Simulation summary

The Mössbauer signal from 193Ir nuclei in rhombohedral SrIrZnSn in R3m, #160 was studied in DFT (r2SCAN), where its Ir isomer shift relative to Ir metal equals 0.29 mm/s.